{"compound": "monoclinic HfO2", "space_group": "P21/c", "system": "La on Hf's site next to S on O's site", "method": "HSE06 hybrid DFT", "remark": "the host may rearrange around La_Hf–S_O(+7); La_Hf–S_O(+7) may not be converged; a level of La_Hf–S_O may be missing", "total magnetization for charge state q = +7 [μB]": 0}
{"compound": "trigonal intermetallic AuPd2NiSn2", "space_group": "P3m1", "method": "PET-OMat-S (machine-learned potential)", "ΔEf [eV per atom]": -0.3}